| crystal | space group | system | theory | remark | single-grain lattice thermal conductivity κl (a axis, 100 nm grain) [W/m-K] | grain-interior phonon thermal conductivity parallel to b at 100 nm grain size [W/m-K] | c-axis κph within one 100 nm crystallite [W/m-K] |
|---|---|---|---|---|---|---|---|
| VZr2Ba3O9 | C2/m | at 600 K | r2SCAN+U | - | 2.7 | 2.4 | 2.5 |
| YPS4 | I41/acd | at 600 K | r2SCAN meta-GGA | - | 0.77 | 0.77 | 0.88 |
| CdGeAsP | I212121 | at 600 K | r2SCAN meta-GGA | - | 1.9 | 2.0 | 1.7 |
| FeYTeO6 | P-31c | at 300 K | r2SCAN+U | - | 6.2 | 6.2 | 5.3 |
| BiAlTeO6 | P312 | at 300 K | r2SCAN meta-GGA | - | 5.2 | 5.2 | 3.6 |
| La2GeI2 | P-3m1 | at 300 K | r2SCAN+rVV10 | - | 3.2 | 3.2 | 0.43 |
| BiLuO4 | C2/c | at 600 K | r2SCAN meta-GGA | - | 2.2 | 1.5 | 2.1 |
| GdO2 | C2/m | at 300 K | r2SCAN meta-GGA | - | 8.3 | 7.7 | 5.8 |
| Se2S | C2 | at 600 K | r2SCAN+rVV10 | - | 0.42 | 0.33 | 1.6 |
| TaLaSr2N4 | Pmn21 | at 600 K | r2SCAN meta-GGA | - | 2.9 | 1.9 | 3.6 |
| CrTbTeO6 | P-31c | at 600 K | r2SCAN+U | - | 4.5 | 4.5 | 3.5 |
| ScWN3 | P21/m | at 600 K | r2SCAN meta-GGA | - | 3.6 | 7.2 | 2.3 |
| Co2AsO4Cl | P21/m | at 300 K | r2SCAN+U | - | 3.1 | 3.3 | 1.7 |
| SnRhS | P21/c | at 300 K | r2SCAN meta-GGA | - | 6.2 | 6.5 | 6.2 |
| Ga2MgSiAs4 | I-42m | at 600 K | r2SCAN meta-GGA | - | 4.9 | 4.9 | 4.4 |
| Cr2BaS4 | Pmmn | at 600 K | r2SCAN meta-GGA | - | 3.1 | 1.1 | 3.2 |
| AsTeCl | P3m1 | at 300 K | r2SCAN+rVV10 | - | 2.8 | 2.8 | 0.65 |
| CuNd3GeS7 | P63 | at 300 K | r2SCAN meta-GGA | - | 1.3 | 1.3 | 2.0 |
| AlSrGeH | P3m1 | at 300 K | r2SCAN meta-GGA | - | 6.8 | 6.8 | 4.5 |
| Rh2Al9 | P21/c | at 300 K | r2SCAN meta-GGA | metallic, and in good metals electrons carry most of the heat; the lattice part leaves out scattering by electrons, so may be too high | 1.9 | 1.8 | 1.9 |
| RbBe2BO3F2 | R-3c | at 300 K | r2SCAN meta-GGA | - | 4.4 | 4.4 | 0.98 |
| Ba2OTe | P4/nmm | at 300 K | r2SCAN+rVV10 | - | 3.0 | 3.0 | 1.2 |
| FeEuTeO6 | P-31c | at 600 K | r2SCAN+U | - | 2.7 | 2.7 | 2.4 |
| MnScO3 | P63cm | at 300 K | r2SCAN+U | - | 5.0 | 5.0 | 7.8 |
| IrMg3O6 | R-3 | at 600 K | r2SCAN meta-GGA | - | 2.6 | 2.6 | 2.3 |
| CaVO2 | R-3m | at 600 K | r2SCAN+U | - | 11 | 11 | 8.1 |
| HfTi2Ni4Sb4 | I-42m | at 600 K | r2SCAN meta-GGA | - | 2.9 | 2.9 | 2.8 |
| GaSO4F | C2/c | at 600 K | r2SCAN meta-GGA | - | 2.6 | 1.4 | 2.3 |
| ScLaGe2O7 | C2 | at 300 K | r2SCAN meta-GGA | - | 3.1 | 2.2 | 3.0 |
| SnCrAuSe3 | Cmcm | at 300 K | r2SCAN meta-GGA | metallic, and in good metals electrons carry most of the heat; the lattice part leaves out scattering by electrons, so may be too high | 1.9 | 0.51 | 1.5 |
| In2SrAs2 | P63/mmc | at 600 K | r2SCAN+rVV10 | - | 2.1 | 2.1 | 1.5 |
| CsAuPSeS2 | C2/m | at 300 K | r2SCAN+rVV10 | - | 0.76 | 0.70 | 1.4 |